DFT results

Q: What does r2SCAN give for tetragonal La5In4Ge (No. 123)?
A: The energy above the hull (EAH) is 61 meV per atom, the atomization energy per atom is 3.99 eV per atom, the DOS at EF is 0.49 per eV per atom, the bare linear specific-heat coefficient γb is 11.6 mJ/(mol K²) and the mass density is 6.81 g/cm³.

Task: estimate the r2SCAN result for tetragonal Sr5In2Bi (No. 140).
Answer: energy above the hull (EAH) 18 meV per atom, atomization energy per atom 2.66 eV per atom, DOS at EF 0.42 per eV per atom, bare linear specific-heat coefficient γb 7.92 mJ/(mol K²), mass density 4.70 g/cm³ and spin-orbit-corrected formation energy per atom -0.647 eV per atom